formula; symmetry; theory; remark; total magnetic moment [μB per formula unit]
AlSi3C3N; No. 20; r2SCAN+D4; -; 0.00
magnesium nickel manganese oxide (MgNiMnO4); No. 74; r2SCAN+U; -; 1.00
Rb2GeBr6; No. 225; r2SCAN+rVV10; -; 0.00
lanthanum magnesium silicide (LaMgSi2); No. 141; r2SCAN+rVV10; -; 0.00
Mn2Ni2P2O; No. 139; r2SCAN+rVV10; -; 0.00
magnesium rhodium germanide (MgRh2Ge); No. 139; DFT-r2SCAN; -; 0.00
UAsTe; No. 139; DFT-PBEsol; other calculations of this phase find no net moment; 1.98
EuCO3; No. 62; DFT-r2SCAN; -; 7.0
Fe6Si6H; P3; DFT-r2SCAN; -; 5.06
Zr4BSe3; R3m; DFT-r2SCAN; -; 0.00
HgCd2Te2Se; No. 36; r2SCAN+rVV10; -; 0.00
C2N2S2; No. 43; r2SCAN+D4; -; 0.00